| formula | space group | functional | unit-cell volume (Z = 1) [Å³] |
|---|---|---|---|
| YSc4AlN6 | P3m1 | r2SCAN meta-GGA | 136.7 |